First-principles data

DFT-PBEsol run on SrMg2F6 (space group P-31m, no. 162) finished: C33 = 89.46 GPa, C44 = 42.96 GPa, Hill-averaged Poisson ratio = 0.303, isotropic aggregate VP = 5.842 km s⁻¹, aggregate shear-wave velocity VS = 3.105 km s⁻¹, Debye temperature from elastic constants = 432.7 K